Formula; Symmetry; Functional; Result
L12 YPd3; Pm-3m; r2SCAN; first-neighbor distance r(Y–Pd) 2.90 angstrom
LaMgInBi3; #11; r2SCAN+rVV10; "first-neighbor distance r(In–Bi) 2.94 angstrom; first-neighbor distance r(Mg–Bi) 2.95 angstrom; first-neighbor distance r(La–Bi) 3.33 angstrom"
CsMgTiF6; Imma; r2SCAN+U; "first-neighbor distance r(Mg–F) 1.94 angstrom; first-neighbor distance r(Ti–F) 1.95 angstrom; first-neighbor distance r(Cs–F) 3.09 angstrom"
LaRhHg; #63; r2SCAN; "first-neighbor distance r(Rh–Hg) 2.77 angstrom; first-neighbor distance r(La–Rh) 2.92 angstrom"
KFePt3O8; #8; r2SCAN; "first-neighbor distance r(Fe–O) 1.94 angstrom; first-neighbor distance r(Pt–O) 1.97 angstrom; first-neighbor distance r(K–O) 2.91 angstrom"
CeNiBi2; #129; r2SCAN+rVV10; "first-neighbor distance r(Ni–Bi) 2.64 angstrom; first-neighbor distance r(Ce–Ni) 3.17 angstrom; closest Bi–Bi contact distance 3.21 angstrom"
lead(IV) fluoride; #139; r2SCAN+rVV10; first-neighbor distance r(Pb–F) 1.97 angstrom
MnPdCuGa; #216; r2SCAN; "first-neighbor distance r(Cu–Ga) 2.62 angstrom; first-neighbor distance r(Mn–Pd) 2.62 angstrom; first-neighbor distance r(Pd–Ga) 2.62 angstrom"
ScRh3As2; #12; r2SCAN; "first-neighbor distance r(Rh–As) 2.33 angstrom; first-neighbor distance r(Sc–As) 2.90 angstrom; first-neighbor distance r(Sc–Rh) 2.91 angstrom"
Pr4Mg5Ge6; #36; r2SCAN; "closest Ge–Ge contact distance 2.56 angstrom; first-neighbor distance r(Mg–Ge) 2.62 angstrom; first-neighbor distance r(Pr–Ge) 3.05 angstrom"
La5O4(SeO3)2Br3; #12; r2SCAN; "first-neighbor distance r(Se–O) 1.68 angstrom; first-neighbor distance r(La–O) 2.37 angstrom; first-neighbor distance r(La–Br) 3.17 angstrom"
NH4Ho(SO4)2·H2O; #14; r2SCAN; "first-neighbor distance r(H–O) 0.97 angstrom; first-neighbor distance r(N–H) 1.02 angstrom; first-neighbor distance r(S–O) 1.46 angstrom; first-neighbor distance r(Ho–O) 2.27 angstrom"
C13H13CuKN2O3S; #2; r2SCAN+rVV10; "first-neighbor distance r(C–H) 1.08 angstrom; first-neighbor distance r(C–N) 1.18 angstrom; first-neighbor distance r(C–O) 1.24 angstrom; closest C–C contact distance 1.38 angstrom; first-neighbor distance r(C–S) 1.61 angstrom; first-neighbor distance r(Cu–O) 1.91 angstrom"
Sr4CaAu2O8; #139; r2SCAN; "first-neighbor distance r(Au–O) 2.03 angstrom; first-neighbor distance r(Sr–O) 2.53 angstrom; first-neighbor distance r(Ca–O) 2.58 angstrom"
TaNb12Rh3; Pmmm; r2SCAN; "closest Nb–Nb contact distance 2.50 angstrom; first-neighbor distance r(Nb–Rh) 2.87 angstrom; first-neighbor distance r(Ta–Nb) 2.90 angstrom"
HfGa2Al; #139; r2SCAN; "closest Ga–Ga contact distance 2.76 angstrom; first-neighbor distance r(Hf–Al) 2.76 angstrom"
3R-MoSeS; R3m; r2SCAN+rVV10; "first-neighbor distance r(Mo–S) 2.41 angstrom; first-neighbor distance r(Mo–Se) 2.52 angstrom"
WMnCo2; #225; r2SCAN; "first-neighbor distance r(Mn–Co) 2.54 angstrom; first-neighbor distance r(W–Co) 2.54 angstrom"
CaLa2Sn9; #123; r2SCAN; "first-neighbor distance r(Ca–Sn) 3.33 angstrom; closest Sn–Sn contact distance 3.33 angstrom; first-neighbor distance r(La–Sn) 3.38 angstrom"
RbTl2Sn2Cl7; #44; r2SCAN+rVV10; "first-neighbor distance r(Sn–Cl) 2.51 angstrom; first-neighbor distance r(Tl–Cl) 2.97 angstrom; first-neighbor distance r(Rb–Cl) 3.48 angstrom"
LaCoZn3; #11; r2SCAN; "first-neighbor distance r(Co–Zn) 2.45 angstrom; first-neighbor distance r(La–Co) 3.10 angstrom"
Li5SbS; P4/mmm; r2SCAN; "first-neighbor distance r(Li–S) 2.54 angstrom; closest Li–Li contact distance 2.73 angstrom; first-neighbor distance r(Li–Sb) 2.82 angstrom"
Ag2GeO4; #70; r2SCAN; "first-neighbor distance r(Ge–O) 1.77 angstrom; first-neighbor distance r(Ag–O) 2.11 angstrom"
claudetite (arsenious oxide); -; r2SCAN+rVV10; first-neighbor distance r(As–O) 1.79 angstrom
Pb6(BP4O16)(PO4); P-4; r2SCAN; "first-neighbor distance r(B–O) 1.46 angstrom; first-neighbor distance r(P–O) 1.52 angstrom; first-neighbor distance r(Pb–O) 2.40 angstrom"
BaAuAs2; #63; r2SCAN+rVV10; "closest As–As contact distance 2.61 angstrom; first-neighbor distance r(Au–As) 2.64 angstrom; first-neighbor distance r(Ba–As) 3.36 angstrom"
spinel CdRh2O4; -; r2SCAN; "first-neighbor distance r(Rh–O) 2.05 angstrom; first-neighbor distance r(Cd–O) 2.18 angstrom"
ZrRhIrIn; #216; r2SCAN; "first-neighbor distance r(Rh–In) 2.81 angstrom; first-neighbor distance r(Zr–Ir) 2.81 angstrom; first-neighbor distance r(Zr–Rh) 2.81 angstrom"
Tl2TiCl4F2; C2/m; r2SCAN+rVV10; "first-neighbor distance r(Ti–F) 1.83 angstrom; first-neighbor distance r(Ti–Cl) 2.37 angstrom; first-neighbor distance r(Tl–F) 2.91 angstrom"
C11H19NO6; P-1; r2SCAN+rVV10; "first-neighbor distance r(H–O) 1.01 angstrom; first-neighbor distance r(H–N) 1.03 angstrom; first-neighbor distance r(C–H) 1.09 angstrom; first-neighbor distance r(C–O) 1.22 angstrom"
Ba2CaAg; #99; r2SCAN; "first-neighbor distance r(Ca–Ag) 3.22 angstrom; first-neighbor distance r(Ba–Ag) 3.56 angstrom; closest Ba–Ba contact distance 4.01 angstrom"
TiIr3Ga2; #123; r2SCAN; "first-neighbor distance r(Ir–Ga) 2.61 angstrom; first-neighbor distance r(Ti–Ir) 2.72 angstrom"